Simulation summary

Compound & Space group & Functional & Magnetic moment [μB/formula unit] \\
\hline
Ga$_2$MgGeN$_4$ & Pmn2$_1$, no. 31 & r²SCAN & 0.00 \\